According to r2SCAN+rVV10, Be3Mn4Si3O12S [P-43n] has an energy required to separate the solid into free neutral atoms of 5.99 eV/atom.
At the r2SCAN+rVV10 level, C₁₄H₁₃AuCl₂N₄O₂ [P-1, No. 2] shows an atomic volume of 10.2 Å³ per atom.